{"compound": "monoclinic Mg4ZnSe2Te3", "space_group": "Cm", "method": "r2SCAN", "average distance from the Mg site to its 4 nearest neighbors [angstrom]": 2.717}